Computed values

Formula, Space group, Method, Shortest Se–X distance (X in the first shell) [angstrom], Maximum first-shell Se–neighbour separation r_max [angstrom]
TeSe₂, C2/m, r²SCAN+D3(BJ), 2.399, 2.399